AuGa2 with 1 of 7 Au atoms replaced by Ni and 1 of 14 Ga atoms by Sn was studied in r²SCAN, where its volume change on forming from the elements equals 0.0412 %, its heat of formation equals -0.229 eV/atom and its energy above competing phases equals 0.013 eV/atom.
Ni2WCu (P4/mmm, #123) was studied in GGA-PBEsol, where its lowest optical phonon at the zone centre (negative if imaginary) equals 136.0 cm⁻¹, its mean linear thermal expansion coefficient at 300 K equals 9.052 10⁻⁶/K, its mean Grüneisen parameter at 300 K equals 1.863, its heat capacity at constant pressure at 300 K equals 96.24 J/(mol K) and its entropy at 298.15 K equals 123.84 J/(mol K).
Within r²SCAN, Cu3MgTe4 (P-43m) is found to have an energy above hull of 108 meV/atom, a cohesive energy of 3.03 eV/atom, a states at Fermi level of 0.60 per eV per atom, an unenhanced Sommerfeld coefficient of 11.28 mJ/(mol K²), a density of 6.08 g/cm³ and a formation energy with spin-orbit coupling of -0.226 eV/atom.
La2Au4ZnBi (P-3m1) was studied in r²SCAN, where its energy above hull equals 68 meV/atom, its cohesive energy equals 3.90 eV/atom, its states at Fermi level equals 0.37 per eV per atom, its unenhanced Sommerfeld coefficient equals 7.04 mJ/(mol K²), its density equals 11.57 g/cm³ and its formation energy with spin-orbit coupling equals -0.732 eV/atom.
Within r²SCAN, Co2ZnSn (Fm-3m, #225) is found to have an energy above hull of 117 meV/atom, a cohesive energy of 3.46 eV/atom, a states at Fermi level of 0.40 per eV per atom, an unenhanced Sommerfeld coefficient of 3.76 mJ/(mol K²), a density of 9.46 g/cm³ and a formation energy with spin-orbit coupling of 0.089 eV/atom.
LaMg10Zn2 (Fmmm, #69) was studied in r²SCAN, where its energy above hull equals 7 meV/atom, its cohesive energy equals 1.96 eV/atom, its states at Fermi level equals 0.34 per eV per atom, its unenhanced Sommerfeld coefficient equals 10.5 mJ/(mol K²) and its density equals 2.95 g/cm³.
ordered Hg0.2Cd0.8Se (R3m, #160) was studied in r2SCAN+rVV10, where its vibrational entropy (50 K) equals 21.0 J/(mol K), its vibrational entropy (100 K) equals 42.2 J/(mol K), its vibrational entropy (200 K) equals 72.0 J/(mol K), its vibrational entropy (298 K) equals 90.8 J/(mol K), its vibrational entropy (600 K) equals 125.0 J/(mol K) and its vibrational entropy (1000 K) equals 150.4 J/(mol K).
AgZn2Ga (Imm2) was studied in r²SCAN, where its energy above hull equals 83 meV/atom, its cohesive energy equals 2.12 eV/atom, its states at Fermi level equals 0.29 per eV per atom, its unenhanced Sommerfeld coefficient equals 2.72 mJ/(mol K²) and its density equals 8.17 g/cm³.
Within PBEsol+DMFT, YRu2GeSi (I4mm) is found to have an electronic heat capacity coefficient γ of 5.700 mJ/(mol K²).
Within self-consistent phonons (a learned potential corrected by r2SCAN+U, on DFT's structure as the potential relaxed it when warm), Mn2FeO3 (Cmcm, #63) is found to have a temperature from which it is stable by SCPH in a potential corrected to r2SCAN+U of 0.0 K, an anharmonicity σ, without zero-point motion, at 300 K by SCPH in a potential corrected to r2SCAN+U of 0.31, a static frequency of the softest mode that doubles the cell at 300 K by SCPH in a potential corrected to r2SCAN+U of 36 cm⁻¹, a static frequency of the lowest optical mode at Γ at 300 K by SCPH in a potential corrected to r2SCAN+U of 87 cm⁻¹, a lowest static frequency in the superlattice at 300 K by SCPH in a potential corrected to r2SCAN+U of 36 cm⁻¹ and a vibrational entropy at 300 K by SCPH in a potential corrected to r2SCAN+U of 138.0 J/(mol K).
Within r²SCAN, VW (P2_1/m, #11) is found to have an energy above hull of 10 meV/atom, a cohesive energy of 6.39 eV/atom, a states at Fermi level of 0.90 per eV per atom, an unenhanced Sommerfeld coefficient of 4.26 mJ/(mol K²), a density of 13.38 g/cm³ and a formation energy with spin-orbit coupling of -0.061 eV/atom.
Sc3Fe2Si4 (C2/m, #12) was studied in r²SCAN, where its energy above hull equals 50 meV/atom, its cohesive energy equals 5.11 eV/atom, its states at Fermi level equals 0.41 per eV per atom, its unenhanced Sommerfeld coefficient equals 8.73 mJ/(mol K²) and its density equals 4.21 g/cm³.
Ti3Ni3Pd (P6_3/m, #176) was studied in r²SCAN, where its energy above hull equals 86 meV/atom, its cohesive energy equals 4.97 eV/atom, its states at Fermi level equals 0.94 per eV per atom, its unenhanced Sommerfeld coefficient equals 15.54 mJ/(mol K²) and its density equals 7.49 g/cm³.
Ti2MnRh3 (P4/mmm, #123) was studied in r²SCAN, where its energy above hull equals 14 meV/atom, its cohesive energy equals 5.58 eV/atom, its states at Fermi level equals 0.65 per eV per atom, its unenhanced Sommerfeld coefficient equals 9.12 mJ/(mol K²) and its density equals 8.72 g/cm³.
Within r²SCAN, Rb2UO4 (I4/mmm, #139) is found to have an isochoric heat capacity (50 K) of 50.4 J/(mol K), an isochoric heat capacity (100 K) of 93.8 J/(mol K), an isochoric heat capacity (200 K) of 134.4 J/(mol K), an isochoric heat capacity (298 K) of 151.2 J/(mol K), an isochoric heat capacity (600 K) of 167.3 J/(mol K) and an isochoric heat capacity (1000 K) of 172.2 J/(mol K).
Within r2SCAN+rVV10, Sr4As3 (I-43d) is found to have an energy above hull of 44 meV/atom, a cohesive energy of 3.74 eV/atom, a states at Fermi level of 0.89 per eV per atom, an unenhanced Sommerfeld coefficient of 14.63 mJ/(mol K²) and a density of 4.58 g/cm³.
PbUS3 (Pnma, #62) was studied in r2SCAN+rVV10, where its energy above hull equals 60 meV/atom, its cohesive energy equals 4.97 eV/atom, its states at Fermi level equals 0.42 per eV per atom, its unenhanced Sommerfeld coefficient equals 4.95 mJ/(mol K²), its density equals 6.67 g/cm³ and its formation energy with spin-orbit coupling equals -1.256 eV/atom.
V3AuN (Cmmm, #65) was studied in r²SCAN, where its energy above hull equals 33 meV/atom, its cohesive energy equals 5.14 eV/atom, its states at Fermi level equals 0.72 per eV per atom, its unenhanced Sommerfeld coefficient equals 8.55 mJ/(mol K²), its density equals 9.51 g/cm³ and its formation energy with spin-orbit coupling equals -0.716 eV/atom.
Na2ScTiS4 (P2/m, #10) was studied in PBEsol+DMFT, where its electronic heat capacity coefficient γ equals 26.816 mJ/(mol K²).
ZrMnFe (Pm, #6) was studied in r²SCAN, where its energy above hull equals 54 meV/atom, its cohesive energy equals 4.66 eV/atom, its states at Fermi level equals 0.62 per eV per atom, its unenhanced Sommerfeld coefficient equals 4.38 mJ/(mol K²) and its density equals 7.20 g/cm³.
Sc2AlB6 (Pbam, #55) was studied in r²SCAN, where its energy above hull equals 0.0 meV/atom, its cohesive energy equals 6.11 eV/atom, its states at Fermi level equals 0.16 per eV per atom, its unenhanced Sommerfeld coefficient equals 3.42 mJ/(mol K²) and its density equals 3.53 g/cm³.
Within PET-MAD, harmonic, on a structure that the potential relaxed and DFT didn't, Sr3La2Sb4 (P41212) is found to have a ratio of the lowest phonon gap's upper edge to its lower (1 if there is no gap) by a learned potential of 1, a zero-point energy by a learned potential of 17.2 meV per atom and a vibrational entropy at 298 K by a learned potential of 427.5 J/(mol K).
Ca3Pd7P2 (Cmmm) was studied in r²SCAN, where its energy above hull equals 50 meV/atom, its cohesive energy equals 4.31 eV/atom, its states at Fermi level equals 0.52 per eV per atom, its unenhanced Sommerfeld coefficient equals 14.8 mJ/(mol K²) and its density equals 7.15 g/cm³.
Within PBEsol+DMFT, Rh3NiGa2 (P-3m1) is found to have an electronic heat capacity coefficient γ of 26.976 mJ/(mol K²).